formula	space group	theory	result
Ru₂ZrAl	Fm3̄m	DFT (r2SCAN)	PDOS(EF) of ruthenium 4d orbitals per eV per atom of Ru 0.96; PDOS(EF) of zirconium 4d orbitals per eV per atom of Zr 0.54; PDOS(EF) of aluminum 3p orbitals per eV per atom of Al 0.37
RhIr₂Pt	P4mm	DFT (r2SCAN)	PDOS(EF) of rhodium 4d orbitals per eV per atom of Rh 1.09; PDOS(EF) of iridium 5d orbitals per eV per atom of Ir 0.92; PDOS(EF) of platinum 5d orbitals per eV per atom of Pt 0.79
Ca2LaIr2	Immm	DFT (r2SCAN)	PDOS(EF) of calcium 3d orbitals per eV per atom of Ca 0.23; PDOS(EF) of lanthanum 5d orbitals per eV per atom of La 0.58; PDOS(EF) of lanthanum 4f orbitals per eV per atom of La 0.078; PDOS(EF) of iridium 5d orbitals per eV per atom of Ir 0.26
Ti₅Ge₃C	P6₃/mcm	DFT (r2SCAN)	PDOS(EF) of titanium 3d orbitals per eV per atom of Ti 1.00; PDOS(EF) of germanium 4s orbitals per eV per atom of Ge 0.004; PDOS(EF) of germanium 4p orbitals per eV per atom of Ge 0.11; PDOS(EF) of carbon 2p orbitals per eV per atom of C 0.12
Nb₄VGe₃	I4/mcm	DFT (r2SCAN)	PDOS(EF) of niobium 4d orbitals per eV per atom of Nb 0.46; PDOS(EF) of vanadium 3d orbitals per eV per atom of V 0.45; PDOS(EF) of germanium 4s orbitals per eV per atom of Ge 0.007; PDOS(EF) of germanium 4p orbitals per eV per atom of Ge 0.077
TlAgMnBr₆	P312	r2SCAN+U+rVV10	PDOS(EF) of thallium 6s orbitals per eV per atom of Tl 0.017; PDOS(EF) of thallium 6p orbitals per eV per atom of Tl 0.003; PDOS(EF) of silver 4d orbitals per eV per atom of Ag 0.25; PDOS(EF) of manganese 3d orbitals per eV per atom of Mn 0.009; PDOS(EF) of bromine 4p orbitals per eV per atom of Br 0.093
SrLa₄Pd₄	I4/m	DFT (r2SCAN)	PDOS(EF) of strontium 4d orbitals per eV per atom of Sr 0.43; PDOS(EF) of lanthanum 5d orbitals per eV per atom of La 0.79; PDOS(EF) of lanthanum 4f orbitals per eV per atom of La 0.093; PDOS(EF) of palladium 4d orbitals per eV per atom of Pd 0.053
Nb₂Rh₃Zn	P4/mmm	DFT (r2SCAN)	PDOS(EF) of niobium 4d orbitals per eV per atom of Nb 1.14; PDOS(EF) of rhodium 4d orbitals per eV per atom of Rh 0.49; PDOS(EF) of zinc 3d orbitals per eV per atom of Zn 0.014
Tl2MnNpTe4	P2/m	r2SCAN+rVV10	PDOS(EF) of tellurium 5p orbitals per eV per atom of Te 0.098
TiFeAl₅	P4/mmm	DFT (r2SCAN)	PDOS(EF) of titanium 3d orbitals per eV per atom of Ti 0.91; PDOS(EF) of iron 3d orbitals per eV per atom of Fe 0.94; PDOS(EF) of aluminum 3p orbitals per eV per atom of Al 0.16
MnFeCo2P2	Pmc21	DFT (r2SCAN)	PDOS(EF) of manganese 3d orbitals per eV per atom of Mn 0.16; PDOS(EF) of iron 3d orbitals per eV per atom of Fe 0.23; PDOS(EF) of cobalt 3d orbitals per eV per atom of Co 0.27; PDOS(EF) of phosphorus 3p orbitals per eV per atom of P 0.047
La2Ag3InAl4	P-4m2	DFT (r2SCAN)	PDOS(EF) of lanthanum 5d orbitals per eV per atom of La 0.79; PDOS(EF) of lanthanum 4f orbitals per eV per atom of La 0.073; PDOS(EF) of silver 4d orbitals per eV per atom of Ag 0.061; PDOS(EF) of indium 5s orbitals per eV per atom of In 0.022; PDOS(EF) of indium 5p orbitals per eV per atom of In 0.20; PDOS(EF) of aluminum 3p orbitals per eV per atom of Al 0.32